At the SCAN level, langbeinite-type Tl₂Cd₂(SO₄)₃ shows a unit cell volume (76 atoms) of 1114 Å³ and a volume per atom of 14.66 Å³.
At the r2SCAN+rVV10 level, K4P3 (Cmcm) shows a conventional cell volume of 819.3 Å³ and a number of formula units Z of 4.
At the DFT-PBEsol level, CdZnSeTe (P3m1) shows a unit-cell volume of 336.0 Å³ and a number of atoms in the cell of 12.
At the DFT-r2SCAN level, Mg2Mn3AlS8 (C2/m) shows a conventional cell volume (Z = 2) of 537.9 Å³ and a volume per atom of 19.21 Å³.
At the DFT-r2SCAN level, Na₄SnSi₂Se₆ (C2) shows a unit cell volume of 649.0 Å³, a number of atoms in the cell of 26 and a volume per atom of 24.96 Å³.
At the vdW-DF-cx level, rock-salt HfB (Fm3̄m) shows a cell volume (Z = 4) of 111.3 Å³ and a volume per atom of 13.91 Å³.
According to DFT-PBEsol, Y8InSe4 (I4/m) has a volume of the unit cell of 686.3 Å³, a number of formula units Z of 2 and a volume per atom of 26.39 Å³.
At the r2SCAN+rVV10 level, K₄BeAs₂ (R3̄m) shows a unit cell volume (hexagonal axes, Z = 3) of 706.9 Å³.